{"compound": "ScNi5In7", "space_group": "Imm2, orthorhombic", "method": "r²SCAN", "electrons per atom (filled shells, In 5p)": 2.3, "band centre from the Fermi level (filled shells, In 5p) [eV]": -3.72}
{"compound": "SrMgSb2", "space_group": "P4/nmm, tetragonal", "method": "r²SCAN+rVV10", "electrons per atom (filled shells, Sb 5s)": 1.8, "band centre from the Fermi level (filled shells, Sb 5s) [eV]": -9.17, "electrons per atom (filled shells, Sb 5p)": 4.3, "band centre from the Fermi level (filled shells, Sb 5p) [eV]": -2.39}
{"compound": "KVP4O12", "space_group": "C2/m, monoclinic", "method": "r²SCAN+U", "electrons per atom (filled shells, K 3p)": 6.0, "band centre from the valence band top (filled shells, K 3p) [eV]": -11.89, "electrons per atom (filled shells, V 3d)": 3.0, "band centre from the valence band top (filled shells, V 3d) [eV]": -2.17, "electrons per atom (filled shells, P 3p)": 1.0, "band centre from the valence band top (filled shells, P 3p) [eV]": -6.93}
{"compound": "Sc3Ag2Zn", "space_group": "P4/mmm", "method": "r²SCAN", "electrons per atom (filled shells, Sc 3d)": 1.9, "band centre from the Fermi level (filled shells, Sc 3d) [eV]": -1.68, "electrons per atom (filled shells, Ag 4d)": 9.7, "band centre from the Fermi level (filled shells, Ag 4d) [eV]": -5.37, "electrons per atom (filled shells, Zn 3d)": 9.9, "band centre from the Fermi level (filled shells, Zn 3d) [eV]": -7.23}
{"compound": "Mn3Cr3Te2O16", "space_group": "P1, triclinic", "method": "r²SCAN+U", "electrons per atom (filled shells, Te 5p)": 1.2, "band centre from the valence band top (filled shells, Te 5p) [eV]": -7.16, "electrons per atom (filled shells, O 2p)": 5.0, "band centre from the valence band top (filled shells, O 2p) [eV]": -4.13}
{"compound": "BaZn2(SeO3)2Cl2", "space_group": "R-3m", "method": "r²SCAN", "electrons per atom (filled shells, Cl 3p)": 5.7, "band centre from the valence band top (filled shells, Cl 3p) [eV]": -1.74, "electrons per atom (filled shells, O 2p)": 5.0, "band centre from the valence band top (filled shells, O 2p) [eV]": -2.74}
{"compound": "Y3MnAl3Si2", "space_group": "P-62m, hexagonal", "method": "r²SCAN", "electrons per atom (filled shells, Si 3p)": 3.0, "band centre from the Fermi level (filled shells, Si 3p) [eV]": -2.90}
{"compound": "LaYCu2GeSi", "space_group": "P3m1", "method": "r²SCAN", "electrons per atom (filled shells, Si 3p)": 3.4, "band centre from the Fermi level (filled shells, Si 3p) [eV]": -2.41}
{"compound": "ScCu3Zn6", "space_group": "P21/c, monoclinic", "method": "r²SCAN", "electrons per atom (filled shells, Sc 3d)": 2.2, "band centre from the Fermi level (filled shells, Sc 3d) [eV]": -1.75, "electrons per atom (filled shells, Cu 3d)": 9.8, "band centre from the Fermi level (filled shells, Cu 3d) [eV]": -3.35, "electrons per atom (filled shells, Zn 3d)": 10, "band centre from the Fermi level (filled shells, Zn 3d) [eV]": -7.55}
{"compound": "RbPbNbS4", "space_group": "P21/m, monoclinic", "method": "r²SCAN+rVV10", "electrons per atom (filled shells, S 3p)": 4.6, "band centre from the valence band top (filled shells, S 3p) [eV]": -1.71}
{"compound": "Ti3TeSe6", "space_group": "P-3m1, trigonal", "method": "r²SCAN+rVV10", "electrons per atom (filled shells, Se 4p)": 4.4, "band centre from the Fermi level (filled shells, Se 4p) [eV]": -3.00}
{"compound": "Mg3MnIr2", "space_group": "Fd-3m, cubic", "method": "r²SCAN", "electrons per atom (filled shells, Mn 3d)": 5.7, "band centre from the Fermi level (filled shells, Mn 3d) [eV]": -2.92, "electrons per atom (filled shells, Ir 5d)": 8.4, "band centre from the Fermi level (filled shells, Ir 5d) [eV]": -2.77}
{"compound": "clathrate-II CsNa2Si17", "method": "r²SCAN", "electrons per atom (filled shells, Cs 5p)": 6.0, "band centre from the Fermi level (filled shells, Cs 5p) [eV]": -10.14, "electrons per atom (filled shells, Si 3p)": 2.9, "band centre from the Fermi level (filled shells, Si 3p) [eV]": -4.55}
{"compound": "Y2Ag3SnSe6", "space_group": "C2/m", "method": "r²SCAN", "electrons per atom (filled shells, Ag 4d)": 9.9, "band centre from the Fermi level (filled shells, Ag 4d) [eV]": -3.61, "electrons per atom (filled shells, Y 4d)": 1.8, "electrons per atom (filled shells, Sn 5s)": 1.7, "band centre from the Fermi level (filled shells, Sn 5s) [eV]": -6.29, "electrons per atom (filled shells, Sn 5p)": 1.8}
{"compound": "Y3NiRh2", "space_group": "P4/mmm, tetragonal", "method": "r²SCAN", "electrons per atom (filled shells, Y 4d)": 2.1, "band centre from the Fermi level (filled shells, Y 4d) [eV]": -2.45, "electrons per atom (filled shells, Ni 3d)": 8.9, "band centre from the Fermi level (filled shells, Ni 3d) [eV]": -1.79, "electrons per atom (filled shells, Rh 4d)": 8.4, "band centre from the Fermi level (filled shells, Rh 4d) [eV]": -2.52}
{"compound": "CrP4O11", "space_group": "P21/c, monoclinic", "method": "r²SCAN+U", "electrons per atom (filled shells, Cr 3d)": 4.3, "band centre from the valence band top (filled shells, Cr 3d) [eV]": -1.66, "electrons per atom (filled shells, P 3p)": 0.8, "band centre from the valence band top (filled shells, P 3p) [eV]": -8.10, "electrons per atom (filled shells, O 2p)": 4.6, "band centre from the valence band top (filled shells, O 2p) [eV]": -6.39}
{"compound": "CsEu2I5", "space_group": "P21/c, monoclinic", "method": "r²SCAN+rVV10", "electrons per atom (filled shells, Cs 5p)": 6.0, "band centre from the valence band top (filled shells, Cs 5p) [eV]": -9.68, "electrons per atom (filled shells, Eu 5d)": 1.3, "electrons per atom (filled shells, Eu 4f)": 7.0, "band centre from the valence band top (filled shells, Eu 4f) [eV]": -0.16, "electrons per atom (filled shells, I 5p)": 5.4}
{"compound": "MoIr2Pt", "space_group": "Ama2, orthorhombic", "method": "r²SCAN", "electrons per atom (filled shells, Mo 4d)": 5.1, "band centre from the Fermi level (filled shells, Mo 4d) [eV]": -3.78, "electrons per atom (filled shells, Ir 5d)": 7.8, "band centre from the Fermi level (filled shells, Ir 5d) [eV]": -4.00, "electrons per atom (filled shells, Pt 5d)": 8.8, "band centre from the Fermi level (filled shells, Pt 5d) [eV]": -4.66}
{"compound": "Ba2CaCuSb2F14", "space_group": "C2/c, monoclinic", "method": "r²SCAN+U", "electrons per atom (filled shells, Sb 5p)": 1.1, "band centre from the valence band top (filled shells, Sb 5p) [eV]": -4.60, "electrons per atom (filled shells, F 2p)": 5.7, "band centre from the valence band top (filled shells, F 2p) [eV]": -3.56}
{"compound": "Nb2Se3S", "space_group": "P-6m2, hexagonal", "method": "r²SCAN+rVV10", "electrons per atom (filled shells, Nb 4d)": 4.0, "electrons per atom (filled shells, Se 4p)": 4.3, "band centre from the Fermi level (filled shells, Se 4p) [eV]": -2.93, "electrons per atom (filled shells, S 3p)": 4.4, "band centre from the Fermi level (filled shells, S 3p) [eV]": -3.20}
{"compound": "lanthanum tantalate", "space_group": "C2/c, monoclinic", "method": "r²SCAN", "electrons per atom (filled shells, O 2p)": 4.8, "band centre from the valence band top (filled shells, O 2p) [eV]": -1.95}
{"compound": "LaNbMnGe2", "space_group": "I-4m2, tetragonal", "method": "r²SCAN", "electrons per atom (filled shells, Mn 3d)": 5.5, "band centre from the Fermi level (filled shells, Mn 3d) [eV]": -2.70, "electrons per atom (filled shells, Ge 4s)": 1.3, "band centre from the Fermi level (filled shells, Ge 4s) [eV]": -8.78, "electrons per atom (filled shells, Ge 4p)": 3.0, "band centre from the Fermi level (filled shells, Ge 4p) [eV]": -2.68}
{"compound": "Hg2TeSe", "space_group": "R3m, rhombohedral", "method": "r²SCAN+rVV10", "electrons per atom (filled shells, Se 4p)": 4.9, "band centre from the Fermi level (filled shells, Se 4p) [eV]": -2.88}
{"compound": "La2InSi2", "space_group": "P4/mbm, tetragonal", "method": "r²SCAN", "electrons per atom (filled shells, La 5d)": 2.2, "band centre from the Fermi level (filled shells, La 5d) [eV]": -2.24, "electrons per atom (filled shells, La 4f)": 0.2, "band centre from the Fermi level (filled shells, La 4f) [eV]": -1.59, "electrons per atom (filled shells, In 5s)": 1.2, "band centre from the Fermi level (filled shells, In 5s) [eV]": -5.44}